Calculated properties

Task: estimate the r2SCAN result for Li4Pd4Ge [#139].
Answer: lowest optical-branch frequency at the BZ center (negative for an imaginary mode) 86.80 cm^-1